Calculated properties

Task: estimate the r²SCAN result for neutral V_Zr (site 2 of 3) in P2 Se4 Zr5 in C2/m (periodic cell with 33 atoms).
Answer: density of states within about 0.4 eV of the Fermi level 0.372 states/eV per atom

Q: What does LDA give for Hf5 Se8 Zr1 in P1?
A: The density of states within about 0.4 eV of the Fermi level is 0.521 states/eV per atom.

Q: What does HSE06 give for Ni2 Si1 Sr1 in Pmmn?
A: The density of states within about 0.4 eV of the Fermi level is 0.319 states/eV per atom.

Task: estimate the r²SCAN+SOC result for W_Mo in Mo1 N4 Ti1 V2 in P3m1 (1 of 4 replaced).
Answer: density of states within about 0.4 eV of the Fermi level 0.398 states/eV per atom

Task: estimate the r²SCAN+SOC result for Ti substituting for Zr (13-fold site) in Zr6FeSb2 in P-62m (2.78% Ti).
Answer: density of states within about 0.4 eV of the Fermi level 0.910 states/eV per atom

Q: What does LDA give for As1 Sc2 Te1 in P6₃/mmc?
A: The density of states within about 0.4 eV of the Fermi level is 0.477 states/eV per atom.

Q: What does PBEsol give for Sc3CuCd3Si2 in P-62m?
A: The density of states within about 0.4 eV of the Fermi level is 0.397 states/eV per atom.

Task: estimate the PBEsol result for Au2 Cd2 Sc1 Y1 in P4mm (4/4 superlattice).
Answer: density of states within about 0.4 eV of the Fermi level 0.497 states/eV per atom

Q: What does PBEsol give for Au substituting for Ag in La2AgCu3Al4 in P-4m2 (1 in 4)?
A: The density of states within about 0.4 eV of the Fermi level is 0.651 states/eV per atom.

Q: What does r²SCAN+D3(BJ) give for Bi6 Ce2 La1 Sn3 in C2/m?
A: The density of states within about 0.4 eV of the Fermi level is 1.348 states/eV per atom.

Task: estimate the HSE06 result for Ti_Sn in paolovite (Pd₂Sn) (1 of 8 replaced).
Answer: density of states within about 0.4 eV of the Fermi level 0.310 states/eV per atom

Task: estimate the PBEsol+D3(BJ) result for CaAgZnSi2 in I-4m2.
Answer: density of states within about 0.4 eV of the Fermi level 0.202 states/eV per atom

Q: What does LDA give for Ir1 Si1 Ti1 in Pnma (under an applied pressure of 5 GPa)?
A: The density of states within about 0.4 eV of the Fermi level is 0.644 states/eV per atom.

Q: What does PBEsol give for a neutral H interstitial in VMo2 in I4/mmm (27-atom cell)?
A: The density of states within about 0.4 eV of the Fermi level is 0.556 states/eV per atom.

Q: What does PBEsol give for neutral V_Ni (next to 8 Ni and 2 Si) in Ni11 Si1 Y1 in C2/m (periodic cell with 26 atoms)?
A: The density of states within about 0.4 eV of the Fermi level is 1.528 states/eV per atom, the spin polarisation near the Fermi level is -14.55 %, the net spin moment of the cell is 2.795 μB and the largest spin moment on one atom is 0.218 μB.

Q: What does HSE06 give for Mn5Si3-type Zr₅Si₃ in P6₃/mcm?
A: The density of states within about 0.4 eV of the Fermi level is 0.349 states/eV per atom.

Q: What does PBEsol+SOC give for ZrNbRuN3 in P6322?
A: The density of states within about 0.4 eV of the Fermi level is 0.548 states/eV per atom.

Q: What does r²SCAN+D3(BJ) give for Al1 In1 Pd4 Pt2 in I4/mmm?
A: The density of states within about 0.4 eV of the Fermi level is 0.706 states/eV per atom and the energy of mixing from Pd6AlIn and Pt6AlIn in the Fm-3m structure is -3.714 meV/atom.

Task: estimate the PBEsol result for Al4 Au4 La1 Sc2 Y1 in C2/m (lattice parameters set to LaYSc₂Au₄Ga₄ values).
Answer: density of states within about 0.4 eV of the Fermi level 0.588 states/eV per atom

Q: What does r²SCAN give for C8 Nb2 Si3 W3 in P3m1 (remark: doubtful: differences from other cells or methods may come from unequal k-meshes, smearings or other settings)?
A: The density of states within about 0.4 eV of the Fermi level is 0.426 states/eV per atom.

Q: What does PBEsol give for Be substituting for Sn (site 1 of 2) in FeSn2 in Fmmm (1 in 24)?
A: The density of states within about 0.4 eV of the Fermi level is 0.545 states/eV per atom, the net spin moment of the cell is 0.066 μB and the largest spin moment on one atom is 1.687 μB.

Task: estimate the HSE06 result for a neutral Mo-on-Te antisite in TaMoS3Te in Imm2 (24-atom cell) (remark: doubtful: the cell, or its vacuum, may be too small for this result).
Answer: density of states within about 0.4 eV of the Fermi level 0.160 states/eV per atom

Q: What does LDA give for NiCo2S4 in Fd-3m?
A: The density of states within about 0.4 eV of the Fermi level is 0.582 states/eV per atom.

Q: What does HSE06 give for C1 Y5 in R3̄m?
A: The density of states within about 0.4 eV of the Fermi level is 0.939 states/eV per atom.

Task: estimate the WC result for neutral Nᵢ in Hf4 N2 S1 Zn1 in P6̄m2 (periodic cell with 32 atoms).
Answer: density of states within about 0.4 eV of the Fermi level 0.303 states/eV per atom

Task: estimate the mBEEF result for As1 Fe8 P2 Sb5 in Cm.
Answer: density of states within about 0.4 eV of the Fermi level 0.504 states/eV per atom, spin polarisation near the Fermi level -10.43 % and largest spin moment on one atom 1.380 μB

Task: estimate the LDA result for neutral V_Sn (site 2 of 3) in Ba2 Mn1 Pt3 Sn4 in P4̄m2 (periodic cell with 30 atoms).
Answer: density of states within about 0.4 eV of the Fermi level 0.613 states/eV per atom, spin polarisation near the Fermi level -3.38 %, net spin moment of the cell 10.69 μB and largest spin moment on one atom 3.801 μB

Q: What does LDA give for Ba2 Ir3 O9 in I23?
A: The density of states within about 0.4 eV of the Fermi level is 0.543 states/eV per atom.

Q: What does PBEsol give for Cd_Sb (5-fold site) in Ca2 In1 Rh4 Sb3 in C222 (1 of 9 replaced)?
A: The density of states within about 0.4 eV of the Fermi level is 0.561 states/eV per atom.

Q: What does LDA give for neutral V_Ta in Si2 Ta1 Zr3 in Fmm2 (periodic cell with 36 atoms)?
A: The density of states within about 0.4 eV of the Fermi level is 0.590 states/eV per atom.

Task: estimate the r²SCAN result for W substituting for In in PtIn2 in Fm-3m (1 in 16).
Answer: density of states within about 0.4 eV of the Fermi level 0.465 states/eV per atom

Task: estimate the r²SCAN result for neutral Nb_Mo in Mo1 Nb1 Se4 in R3m (periodic cell with 24 atoms).
Answer: density of states within about 0.4 eV of the Fermi level 0.540 states/eV per atom